r2SCAN+SOC run on NaAgAsCl6 [C2] finished: unit cell volume (18 atoms) = 463.2 Å³
r2SCAN+rVV10 run on C7H7ClN4O [P-1] finished: unit cell volume (Z = 4) = 808.0 Å³
DFT (r2SCAN) run on PbSi4C3Ge2 [Cm] finished: unit cell volume = 306.6 Å³, number of formula units Z = 2
DFT (r2SCAN) run on Tc7Ni9 [I4/mmm] finished: unit cell volume (Z = 2) = 388.8 Å³
PET-OMat-S (machine-learned potential) run on In2GaSb3 [Imm2] finished: unit cell volume = 411.1 Å³, number of formula units Z = 2
rVV10 run on SnPt3S4Se2Te2 [P1] finished: unit cell volume (12 atoms) = 273.1 Å³
DFT-PBE run on MgSnSi2O7 [C2] finished: unit cell volume (22 atoms) = 255.6 Å³
DFT-PBEsol run on CaMg2Ag2 [I4/mmm] finished: unit cell volume (Z = 2) = 227.6 Å³